DFT results

[r²SCAN] Cs3RbNi4O8 (Cm): total spin moment per formula unit = 0.00 μB